LaScAl2O6 (space group P-3m1)
functional: DFT-PBEsol
unit-cell volume (Z = 1): 117.8 Å³
volume per atom: 11.78 Å³

Pd (space group Fm-3m)
functional: DFT (LDA)
volume of the unit cell (4 atoms): 56.30 Å³

Ga2Al2As3Sb (space group R3m)
functional: PET-MAD-S 1.6 (machine-learned potential)
cell volume V (hexagonal axes): 586.7 Å³
number of formula units Z: 3
volume per atom: 24.45 Å³

Ta4RePt2 (space group P4/nmm)
functional: DFT-r2SCAN
unit cell volume: 234.6 Å³
number of formula units Z: 2
volume per atom: 16.76 Å³

MgCoNi2N (space group P4/mmm)
functional: vdW-DF2
unit cell volume: 59.16 Å³
number of formula units Z: 1

Sc4InN5 (space group R-3m)
functional: PET-MAD-S 1.6 (machine-learned potential)
unit-cell volume (hexagonal axes): 345.3 Å³
number of atoms in the cell: 30

Al2NP (space group R3m)
functional: DFT (LDA)
unit cell volume (hexagonal axes): 176.1 Å³
number of formula units Z: 3

NaLuPo2 (space group R-3m)
functional: PET-MAD-S 1.6 (machine-learned potential)
unit cell volume (hexagonal axes): 388.0 Å³
number of formula units Z: 3
volume per atom: 32.33 Å³

SrRhSi3 (space group I4mm)
functional: PET-OMAD-S (machine-learned potential)
volume of the conventional unit cell (Z = 2): 177.2 Å³

LiHfS2 (space group R3m)
functional: DFT-r2SCAN
cell volume V (hexagonal axes, 12 atoms): 214.3 Å³
volume per atom: 17.86 Å³

SnGeSSe3 (space group P3m1)
functional: optB88-vdW
unit cell volume: 148.3 Å³
number of formula units Z: 1

Sc3Ni2Cu (space group P-3m1)
functional: DFT-r2SCAN
unit cell volume (12 atoms): 192.2 Å³

Pt2Au (space group Fd-3m)
functional: PET-OMAD-S (machine-learned potential)
volume of the conventional unit cell (Z = 8): 398.1 Å³

NaTl-type LiIn
functional: optB88-vdW
volume of the unit cell (Z = 8): 325.4 Å³

CoB (space group Pnma)
functional: DFT-r2SCAN
cell volume (Z = 4): 60.40 Å³

Sr2BeP2 (space group Cmc2_1)
functional: DFT-PBEsol
unit-cell volume (Z = 4): 476.9 Å³

TbFeO3 (space group Pnma)
functional: PBE0
volume of the unit cell (Z = 4): 225.6 Å³
volume per atom: 11.28 Å³

PtNiCu4Ga4 (space group P4mm)
functional: DFT-PBEsol
unit cell volume: 131.0 Å³
number of formula units Z: 1

CsZn4Sb3O12 (space group R3)
functional: DFT-r2SCAN
unit-cell volume (hexagonal axes, Z = 3): 769.8 Å³

Sr3Ta2O3S4 (space group P6_3)
functional: DFT-HSE06
volume of the unit cell (24 atoms): 499.6 Å³

Zr8Fe3Ni (space group P422)
functional: DFT-PBEsol
unit cell volume: 215.8 Å³
number of atoms in the cell: 12
volume per atom: 17.98 Å³

HgIn2Se4 (space group C2)
functional: PW91
volume of the unit cell: 424.1 Å³
number of atoms in the cell: 14

FeNbO4 (space group I4_1md)
functional: r2SCAN+rVV10
unit-cell volume: 264.0 Å³
number of formula units Z: 4

MoWO5 (space group C2/c)
functional: MACE-MPA-0 (machine-learned potential)
unit cell volume (Z = 4): 359.4 Å³
volume per atom: 12.84 Å³

ZrGe (space group P6_3/mmc)
functional: DFT-PBEsol
volume of the unit cell: 83.07 Å³
number of atoms in the cell: 4

Sr2In2S5 (space group Ima2)
functional: DFT-PBEsol
unit-cell volume: 920.0 Å³
number of atoms in the cell: 36

GaP (space group P-6m2)
functional: GFN1-xTB (tight binding)
unit cell volume: 38.91 Å³
number of formula units Z: 1
volume per atom: 19.46 Å³

RuPd5 (space group P-62m)
functional: r2SCAN+rVV10
unit cell volume: 86.94 Å³
number of atoms in the cell: 6

MnPd3 (space group R-3m)
functional: DFT-PBEsol
unit cell volume (hexagonal axes): 171.6 Å³
number of atoms in the cell: 12

Ta2WS6 (space group Cm)
functional: DFT-r2SCAN
cell volume: 1074 Å³
number of atoms in the cell: 54

GaAlO3 (space group Cm)
functional: PET-OMAD-S (machine-learned potential)
conventional cell volume (Z = 2): 132.7 Å³
volume per atom: 13.27 Å³

Pt3Au5 (space group Cmmm)
functional: PET-MAD-S 1.6 (machine-learned potential)
remark: doubtful: it relaxed to a cell whose proportions differ from the given one's by over 8%
unit cell volume: 268.5 Å³
number of atoms in the cell: 16